Calculated properties

Q: What does r²SCAN give for CuBSe2 [No. 12]?
A: The isochoric heat capacity (50 K) is 28.0 J/(mol K), the isochoric heat capacity (100 K) is 53.2 J/(mol K), the isochoric heat capacity (200 K) is 74.8 J/(mol K), the isochoric heat capacity (298 K) is 84.4 J/(mol K), the isochoric heat capacity (600 K) is 94.8 J/(mol K) and the isochoric heat capacity (1000 K) is 97.6 J/(mol K).

Task: estimate the r²SCAN result for PdRhO2 [No. 166].
Answer: isochoric heat capacity (50 K) 13.2 J/(mol K), isochoric heat capacity (100 K) 31.2 J/(mol K), isochoric heat capacity (200 K) 56.8 J/(mol K), isochoric heat capacity (298 K) 73.2 J/(mol K), isochoric heat capacity (600 K) 91.6 J/(mol K) and isochoric heat capacity (1000 K) 96.8 J/(mol K)

Q: What does r2SCAN+U give for CrHfNbO6 [No. 102]?
A: The isochoric heat capacity (50 K) is 19.8 J/(mol K), the isochoric heat capacity (100 K) is 60.3 J/(mol K), the isochoric heat capacity (200 K) is 129.6 J/(mol K), the isochoric heat capacity (298 K) is 167.4 J/(mol K), the isochoric heat capacity (600 K) is 207.0 J/(mol K) and the isochoric heat capacity (1000 K) is 217.8 J/(mol K).

Task: estimate the r²SCAN result for CaMgSi [No. 62].
Answer: isochoric heat capacity (50 K) 11.7 J/(mol K), isochoric heat capacity (100 K) 39.0 J/(mol K), isochoric heat capacity (200 K) 62.1 J/(mol K), isochoric heat capacity (298 K) 68.7 J/(mol K), isochoric heat capacity (600 K) 73.2 J/(mol K) and isochoric heat capacity (1000 K) 74.1 J/(mol K)

Task: estimate the r2SCAN+rVV10 result for Ca5SnSe6 [No. 12].
Answer: isochoric heat capacity (50 K) 103 J/(mol K), isochoric heat capacity (100 K) 211 J/(mol K), isochoric heat capacity (200 K) 272 J/(mol K), isochoric heat capacity (298 K) 287 J/(mol K), isochoric heat capacity (600 K) 296 J/(mol K) and isochoric heat capacity (1000 K) 298 J/(mol K)

Q: What does r2SCAN+U give for quadruple perovskite CaCu3Mn4O12?
A: The isochoric heat capacity (50 K) is 26 J/(mol K), the isochoric heat capacity (100 K) is 120 J/(mol K), the isochoric heat capacity (200 K) is 282 J/(mol K), the isochoric heat capacity (298 K) is 370 J/(mol K), the isochoric heat capacity (600 K) is 460 J/(mol K) and the isochoric heat capacity (1000 K) is 484 J/(mol K).

Task: estimate the r²SCAN result for rosiaite-type CaSb2O6.
Answer: isochoric heat capacity (50 K) 21.6 J/(mol K), isochoric heat capacity (100 K) 61.2 J/(mol K), isochoric heat capacity (200 K) 126.0 J/(mol K), isochoric heat capacity (298 K) 163.8 J/(mol K), isochoric heat capacity (600 K) 205.2 J/(mol K) and isochoric heat capacity (1000 K) 216.9 J/(mol K)

Task: estimate the r²SCAN result for BiAsO4 [I41/a].
Answer: isochoric heat capacity (50 K) 24.6 J/(mol K), isochoric heat capacity (100 K) 54.6 J/(mol K), isochoric heat capacity (200 K) 92.4 J/(mol K), isochoric heat capacity (298 K) 113.4 J/(mol K), isochoric heat capacity (600 K) 137.4 J/(mol K) and isochoric heat capacity (1000 K) 145.2 J/(mol K)
As measured, BiAsO4 (phase not stated) has a heat capacity of 121.12 J/(mol K) (298.15 K).

Q: What does r²SCAN give for TiSi [Cmcm]?
A: The isochoric heat capacity (50 K) is 3.0 J/(mol K), the isochoric heat capacity (100 K) is 15.8 J/(mol K), the isochoric heat capacity (200 K) is 34.4 J/(mol K), the isochoric heat capacity (298 K) is 41.8 J/(mol K), the isochoric heat capacity (600 K) is 47.6 J/(mol K) and the isochoric heat capacity (1000 K) is 49.0 J/(mol K).
In experiments on TiSi (Pnma), the heat capacity is 45.4 J/(mol K) (298 K).

Q: What does r2SCAN+U give for ScWF6 [No. 148]?
A: The isochoric heat capacity (50 K) is 38.4 J/(mol K), the isochoric heat capacity (100 K) is 88.0 J/(mol K), the isochoric heat capacity (200 K) is 143.2 J/(mol K), the isochoric heat capacity (298 K) is 167.2 J/(mol K), the isochoric heat capacity (600 K) is 190.4 J/(mol K) and the isochoric heat capacity (1000 K) is 196.0 J/(mol K).

Task: estimate the r²SCAN result for tetragonal BaNi2As2 [No. 139].
Answer: isochoric heat capacity (50 K) 49.5 J/(mol K), isochoric heat capacity (100 K) 87.5 J/(mol K), isochoric heat capacity (200 K) 112.5 J/(mol K), isochoric heat capacity (298 K) 119.0 J/(mol K), isochoric heat capacity (600 K) 123.0 J/(mol K) and isochoric heat capacity (1000 K) 124.0 J/(mol K)

Task: estimate the r²SCAN result for Ca3(BO3)As [No. 194].
Answer: isochoric heat capacity (50 K) 28.8 J/(mol K), isochoric heat capacity (100 K) 81.6 J/(mol K), isochoric heat capacity (200 K) 131.2 J/(mol K), isochoric heat capacity (298 K) 152.0 J/(mol K), isochoric heat capacity (600 K) 180.0 J/(mol K) and isochoric heat capacity (1000 K) 191.2 J/(mol K)

Task: estimate the r²SCAN result for Zr4SiN2 [No. 63].
Answer: isochoric heat capacity (50 K) 21.7 J/(mol K), isochoric heat capacity (100 K) 68.6 J/(mol K), isochoric heat capacity (200 K) 124.6 J/(mol K), isochoric heat capacity (298 K) 147.7 J/(mol K), isochoric heat capacity (600 K) 167.3 J/(mol K) and isochoric heat capacity (1000 K) 171.5 J/(mol K)

Q: What does r2SCAN+rVV10 give for SnF4 [No. 139]?
A: The isochoric heat capacity (50 K) is 22.0 J/(mol K), the isochoric heat capacity (100 K) is 55.5 J/(mol K), the isochoric heat capacity (200 K) is 87.5 J/(mol K), the isochoric heat capacity (298 K) is 102.5 J/(mol K), the isochoric heat capacity (600 K) is 118.0 J/(mol K) and the isochoric heat capacity (1000 K) is 122.0 J/(mol K).

Task: estimate the r²SCAN result for ZnSeO4 [No. 63].
Answer: isochoric heat capacity (50 K) 19.8 J/(mol K), isochoric heat capacity (100 K) 50.4 J/(mol K), isochoric heat capacity (200 K) 89.4 J/(mol K), isochoric heat capacity (298 K) 110.4 J/(mol K), isochoric heat capacity (600 K) 135.6 J/(mol K) and isochoric heat capacity (1000 K) 144.0 J/(mol K)

Q: What does r2SCAN+rVV10 give for RbHoSe2 [R-3m]?
A: The isochoric heat capacity (50 K) is 46.4 J/(mol K), the isochoric heat capacity (100 K) is 79.2 J/(mol K), the isochoric heat capacity (200 K) is 93.6 J/(mol K), the isochoric heat capacity (298 K) is 97.2 J/(mol K), the isochoric heat capacity (600 K) is 99.2 J/(mol K) and the isochoric heat capacity (1000 K) is 99.6 J/(mol K).

Task: estimate the r²SCAN result for SnO2 [No. 60].
Answer: isochoric heat capacity (50 K) 6.3 J/(mol K), isochoric heat capacity (100 K) 20.7 J/(mol K), isochoric heat capacity (200 K) 42.6 J/(mol K), isochoric heat capacity (298 K) 55.2 J/(mol K), isochoric heat capacity (600 K) 68.7 J/(mol K) and isochoric heat capacity (1000 K) 72.6 J/(mol K)
As measured, SnO2 (cassiterite, P42/mnm) has a heat capacity of 52.59 J/(mol K) (298 K).

Task: estimate the r²SCAN result for Ca4N2S [Cmcm].
Answer: isochoric heat capacity (50 K) 23.8 J/(mol K), isochoric heat capacity (100 K) 76.3 J/(mol K), isochoric heat capacity (200 K) 133.0 J/(mol K), isochoric heat capacity (298 K) 153.3 J/(mol K), isochoric heat capacity (600 K) 168.7 J/(mol K) and isochoric heat capacity (1000 K) 172.2 J/(mol K)

Task: estimate the r2SCAN+rVV10 result for Sb10Se3 [No. 166].
Answer: isochoric heat capacity (50 K) 172 J/(mol K), isochoric heat capacity (100 K) 266 J/(mol K), isochoric heat capacity (200 K) 308 J/(mol K), isochoric heat capacity (298 K) 317 J/(mol K), isochoric heat capacity (600 K) 322 J/(mol K) and isochoric heat capacity (1000 K) 324 J/(mol K)

Q: What does r²SCAN give for T′-La2CuO4 [No. 139]?
A: The isochoric heat capacity (50 K) is 25.9 J/(mol K), the isochoric heat capacity (100 K) is 72.1 J/(mol K), the isochoric heat capacity (200 K) is 126.7 J/(mol K), the isochoric heat capacity (298 K) is 149.1 J/(mol K), the isochoric heat capacity (600 K) is 167.3 J/(mol K) and the isochoric heat capacity (1000 K) is 172.2 J/(mol K).

Task: estimate the r2SCAN+rVV10 result for Ca2MgSn3Te6 [No. 12].
Answer: isochoric heat capacity (50 K) 167 J/(mol K), isochoric heat capacity (100 K) 248 J/(mol K), isochoric heat capacity (200 K) 284 J/(mol K), isochoric heat capacity (298 K) 293 J/(mol K), isochoric heat capacity (600 K) 298 J/(mol K) and isochoric heat capacity (1000 K) 299 J/(mol K)

Task: estimate the r²SCAN result for LiNbO3-type ZnGeO3 [No. 161].
Answer: isochoric heat capacity (50 K) 10.0 J/(mol K), isochoric heat capacity (100 K) 33.5 J/(mol K), isochoric heat capacity (200 K) 71.5 J/(mol K), isochoric heat capacity (298 K) 93.0 J/(mol K), isochoric heat capacity (600 K) 115.0 J/(mol K) and isochoric heat capacity (1000 K) 121.0 J/(mol K)

Q: What does r2SCAN+U give for spinel CdFe2O4?
A: The isochoric heat capacity (50 K) is 20.3 J/(mol K), the isochoric heat capacity (100 K) is 56.7 J/(mol K), the isochoric heat capacity (200 K) is 112.0 J/(mol K), the isochoric heat capacity (298 K) is 138.6 J/(mol K), the isochoric heat capacity (600 K) is 163.8 J/(mol K) and the isochoric heat capacity (1000 K) is 170.8 J/(mol K).

Task: estimate the r²SCAN result for RbSO2F [No. 11].
Answer: isochoric heat capacity (50 K) 45.5 J/(mol K), isochoric heat capacity (100 K) 68.0 J/(mol K), isochoric heat capacity (200 K) 87.5 J/(mol K), isochoric heat capacity (298 K) 98.5 J/(mol K), isochoric heat capacity (600 K) 114.0 J/(mol K) and isochoric heat capacity (1000 K) 120.0 J/(mol K)

Q: What does r²SCAN give for Gd(SO4)Cl [No. 14]?
A: The isochoric heat capacity (50 K) is 30.1 J/(mol K), the isochoric heat capacity (100 K) is 66.5 J/(mol K), the isochoric heat capacity (200 K) is 102.9 J/(mol K), the isochoric heat capacity (298 K) is 123.2 J/(mol K), the isochoric heat capacity (600 K) is 153.3 J/(mol K) and the isochoric heat capacity (1000 K) is 165.9 J/(mol K).

Q: What does r²SCAN give for Zr5Si4 [No. 92]?
A: The isochoric heat capacity (50 K) is 33.3 J/(mol K), the isochoric heat capacity (100 K) is 104.4 J/(mol K), the isochoric heat capacity (200 K) is 176.4 J/(mol K), the isochoric heat capacity (298 K) is 199.8 J/(mol K), the isochoric heat capacity (600 K) is 217.8 J/(mol K) and the isochoric heat capacity (1000 K) is 222.3 J/(mol K).

Q: What does r2SCAN+rVV10 give for MgZnTe2 [No. 115]?
A: The isochoric heat capacity (50 K) is 40.0 J/(mol K), the isochoric heat capacity (100 K) is 69.2 J/(mol K), the isochoric heat capacity (200 K) is 89.2 J/(mol K), the isochoric heat capacity (298 K) is 94.8 J/(mol K), the isochoric heat capacity (600 K) is 98.4 J/(mol K) and the isochoric heat capacity (1000 K) is 99.2 J/(mol K).

Task: estimate the r²SCAN result for Ho(SeO3)F [P21/c].
Answer: isochoric heat capacity (50 K) 23.4 J/(mol K), isochoric heat capacity (100 K) 57.0 J/(mol K), isochoric heat capacity (200 K) 97.2 J/(mol K), isochoric heat capacity (298 K) 117.6 J/(mol K), isochoric heat capacity (600 K) 139.2 J/(mol K) and isochoric heat capacity (1000 K) 145.8 J/(mol K)

Q: What does r2SCAN+rVV10 give for MgAl2Te4 [No. 82]?
A: The isochoric heat capacity (50 K) is 67.2 J/(mol K), the isochoric heat capacity (100 K) is 109.9 J/(mol K), the isochoric heat capacity (200 K) is 149.8 J/(mol K), the isochoric heat capacity (298 K) is 162.4 J/(mol K), the isochoric heat capacity (600 K) is 171.5 J/(mol K) and the isochoric heat capacity (1000 K) is 173.6 J/(mol K).

Task: estimate the r²SCAN result for olivine-type LiScGeO4.
Answer: isochoric heat capacity (50 K) 14.7 J/(mol K), isochoric heat capacity (100 K) 49.0 J/(mol K), isochoric heat capacity (200 K) 101.5 J/(mol K), isochoric heat capacity (298 K) 129.5 J/(mol K), isochoric heat capacity (600 K) 160.3 J/(mol K) and isochoric heat capacity (1000 K) 168.7 J/(mol K)

Q: What does r²SCAN give for LaPtGe2 [Cmcm]?
A: The isochoric heat capacity (50 K) is 40.4 J/(mol K), the isochoric heat capacity (100 K) is 73.2 J/(mol K), the isochoric heat capacity (200 K) is 91.6 J/(mol K), the isochoric heat capacity (298 K) is 96.0 J/(mol K), the isochoric heat capacity (600 K) is 98.8 J/(mol K) and the isochoric heat capacity (1000 K) is 99.6 J/(mol K).

Q: What does r²SCAN give for Cu6TaNbSe8 [No. 216]?
A: The isochoric heat capacity (50 K) is 133 J/(mol K), the isochoric heat capacity (100 K) is 266 J/(mol K), the isochoric heat capacity (200 K) is 354 J/(mol K), the isochoric heat capacity (298 K) is 378 J/(mol K), the isochoric heat capacity (600 K) is 394 J/(mol K) and the isochoric heat capacity (1000 K) is 397 J/(mol K).